At the r2SCAN+rVV10 level, NaCrHfTe4 (space group Cm) (NSP calculation) (remark: doubtful: it includes the strain energy of another functional's geometry) shows an E − E(FM start) of 2009 meV per Cr atom.
According to LDA, CrIBr2 (space group C2) (spins alternating (100) planes) (remark: doubtful: it includes the strain energy of another functional's geometry) has an E − E(FM start) of 23.71 meV per Cr atom.